DFT results

Cu (111)–Pb-ended PbTiO3 (100) interface | r²SCAN+rVV10 (remark: this method failed a lab check: a work of adhesion's change between two substrates) | interface separation energy: 0.820 J/m^2 | min(W_sep, 2γ_metal): 0.822 J/m^2 | equilibrium wetting angle θ_eq: 124 °
Sc5Si3 (10-10) (P63/mcm)/NbRh3 (100) (Pm-3m) interface | r²SCAN+rVV10 | work of separation per unit area: 4.65 J/m^2 | d_min (film–substrate): 2.26 Å | ΔΦ (film relative to the substrate): -0.01 eV